{"compound": "VSiC2", "space_group": "P3m1", "system": "neutral V interstitial, 48-atom cell", "method": "r2SCAN", "density of states within about 0.4 eV of the Fermi level [states/eV per atom]": 0.416}